DFT results

formula  symmetry  system  theory  remark  result
silver copper aluminum sulfide AgCuAl<sub>2</sub>S<sub>4</sub>  I-42m  -  DFT-r2SCAN  -  F<sub>vib</sub>(50 K) 44 meV per atom; F<sub>vib</sub>(100 K) 40 meV per atom; F<sub>vib</sub>(200 K) 24 meV per atom; F<sub>vib</sub>(298 K) -1 meV per atom; F<sub>vib</sub>(600 K) -118 meV per atom; F<sub>vib</sub>(1000 K) -332 meV per atom
scandium zirconium nitride ScZrN<sub>2</sub>  P4/mmm  -  PET-OMAD-S (machine-learned potential)  without LO-TO splitting  highest optical phonon frequency at Γ 537 1/cm
Ag2In2TeS3  C2  -  r2SCAN's bands fitted to HSE06's (with spin-orbit coupling)  -  HSE06+SOC band gap of the bands used 1.27 eV
Ca<sub>3</sub>Mg<sub>2</sub>Cu<sub>7</sub> intermetallic  R-3m  -  DFT-r2SCAN  -  imaginary dielectric function ε<sub>2</sub> (interband only) at 3 eV 5.5; imaginary dielectric function ε<sub>2</sub> (interband only) at 5 eV 4.4
CO<sub>2</sub>  Cmce  at 2 GPa  DFT (LDA)  -  conduction-band effective mass 1.21 m0
Ti<sub>3</sub>Co<sub>2</sub>Ir intermetallic  P4/mmm  iridium-193 Mössbauer spectra  DFT-r2SCAN  -  Ir isomer shift δ (vs. Ir metal) 1.39 mm/s
CaTeO3·H2O  P21/c  -  r2SCAN+rVV10  -  formation energy per atom -1.77 eV/atom
Sc2Au6In  C2/m  -  DFT-r2SCAN  -  bulk modulus K 123 GPa